Calculated properties

Crystal  Space group  Case  Functional  Surface energy per unit area [J/m2]
(011) patronite VS4 surface  #15  -  r²SCAN  0.04
(10-10) AlMn3Ti2 surface  #194  -  r²SCAN  2.04
(011) W2CuYbO8 surface  #13  outermost layer a half layer of O, subsurface CuO  r²SCAN  0.84
(010) Li5PS4Cl2 surface  #38  -  r²SCAN  0.25